Computed values

G0W0@r²SCAN, before the exciton predicts that YBS3 (space group Pna21) has a calculated QP gap E_g (G₀W₀, no e–h interaction) of 3.72 eV.
G0W0@r²SCAN, before the exciton predicts that VAgCl6 (space group R-3) has a calculated QP gap E_g (G₀W₀, no e–h interaction) of 0.93 eV.
G0W0@r²SCAN, before the exciton gives inverse perovskite SrLiH3 (space group Pm-3m) a calculated QP gap E_g (G₀W₀, no e–h interaction) of 3.94 eV.